PBEsol gives In5P2As3 in I-4m2 a unit cell volume of 541.6 Å³ and a number of atoms in the cell of 20.
SevenNet-l3i5 (machine-learned potential) predicts that orthorhombic MnCoP in Pnma has a unit cell volume (12 atoms) of 135.3 Å³.
rev-vdW-DF2 gives Ga2NCl in P-6m2 a unit cell volume (Z = 2) of 163.0 Å³.
r²SCAN gives orthorhombic PbSn3Te2Se2 in Cmmm a unit cell volume (16 atoms) of 488.8 Å³.
r2SCAN+U predicts that cubic AlPuF6 in Fm-3m has a unit cell volume (Z = 4) of 552.0 Å³.
r²SCAN gives orthorhombic YGaS3 in Pnma a unit cell volume of 397.0 Å³, a number of atoms in the cell of 20 and a volume per atom of 19.85 Å³.
PET-OMat-S (machine-learned potential) gives monoclinic CuHgInTe3 in Cm a unit cell volume of 395.9 Å³ and a number of atoms in the cell of 12.
r2SCAN+U+rVV10 predicts that MnBr2 in Cmcm has a unit cell volume (24 atoms) of 667.4 Å³ and a volume per atom of 27.81 Å³.